First-principles data

* La4FeCo3Si4 (P-42m): DFT-r2SCAN cell volume V 241.3 Å³, number of atoms in the cell 12
* Ga4Al2N3AsP2 (R3): DFT-r2SCAN cell volume (hexagonal axes, Z = 3) 562.2 Å³
* Lu2Pt10AsP (I4/mmm): DFT-r2SCAN cell volume V (28 atoms) 459.7 Å³
* NiS (Fm-3m): DFT-r2SCAN unit-cell volume (Z = 32) 1069 Å³, volume per atom 16.71 Å³
* LiZn2V3O8 (C2/c): r2SCAN+U volume of the unit cell 572.3 Å³, number of atoms in the cell 56
* YScAuGa (P42/mmc): DFT-PBEsol unit-cell volume (8 atoms) 164.5 Å³, volume per atom 20.57 Å³
* SrBaPCl (P3m1): DFT (LDA) volume of the conventional unit cell (4 atoms) 134.8 Å³
* Ga2AlAsSb2 (P3m1): DFT-PBEsol cell volume V (6 atoms) 159.7 Å³, volume per atom 26.61 Å³
* Ag2ClBr (Amm2): PET-OMat-S (machine-learned potential) (remark: doubtful: it relaxed to a cell whose proportions differ from the given one's by over 8%) unit cell volume 192.5 Å³, number of formula units Z 2, volume per atom 24.06 Å³
* Sc4CNSeS (P2/m): PET-OMAD-S (machine-learned potential) unit-cell volume (Z = 1) 118.7 Å³, volume per atom 14.84 Å³
* La4YSc3Se8 (R-3m): DFT-r2SCAN cell volume V (hexagonal axes) 1185 Å³, number of formula units Z 3, volume per atom 24.69 Å³
* LiH (Fm-3m): DFT-r2SCAN volume of the conventional unit cell 64.24 Å³, number of atoms in the cell 8
* Co3NiMn4 (Im-3m): PET-OMat-S (machine-learned potential) cell volume 189.6 Å³, number of atoms in the cell 16
* AgZn2AlS4 (I-42m): DFT-HSE06 unit-cell volume 330.4 Å³, number of formula units Z 2
* Cd4MgZnSe5Te (Cm): DFT-HSE06 cell volume V (Z = 2) 686.6 Å³
* BiPb2TaO6 (Fm-3m): DFT-PBE volume of the unit cell (40 atoms) 635.8 Å³